Within GGA-PBEsol, Co3Ni5 [I-4m2] (on the lattice of Rh3Ni5) is found to have an elastic stiffness c13 of 90.90 GPa, an elastic stiffness c33 of 192.4 GPa, an elastic stiffness c44 of 103.0 GPa, a largest on-site spin moment of 1.832 μB, a ν_VRH of 0.244 and a longitudinal acoustic velocity (polycrystalline average) of 5.276 km/s. tetragonal Mg2CuGa8 [P4/mmm] was studied in r²SCAN, where its bulk modulus equals 64 GPa. The point defect Va(Nb) in trigonal Nb3TeI7 [P3m1] (at the chemical potentials of the host's decomposition phases) was studied in r²SCAN+rVV10 with HSE06 band edges (remark: further charges may be stable), where its formation energy with the Fermi level at midgap equals 2.66 eV. Within r²SCAN+SOC, hole carriers in rhombohedral RbNdO2 [R-3m] is found to have a peak thermoelectric power factor per relaxation time at 300 K of 49 ×10¹⁰ W/(m K² s), a peak thermoelectric power factor per relaxation time at 600 K of 53 ×10¹⁰ W/(m K² s) and a peak thermoelectric power factor per relaxation time at 900 K of 51 ×10¹⁰ W/(m K² s).